Calculated properties

crystal  symmetry  theory  N(EF) [per eV per atom]
HfRuRh2B  No. 123  r²SCAN  0.61